First-principles data

With r2SCAN, we obtain for a substitutional Zn impurity at the Al site (site 1 of 2) in tetragonal ordered In0.25Ga0.25Al0.5N (I-4) (sublattice concentration 1/8) a unit-cell edge length a of 4.559 Å, a c of 9.166 Å, a mean dopant–neighbour distance over the 4 closest atoms of 2.010 Å and a ΔV_atom/V_atom of 0.956 %.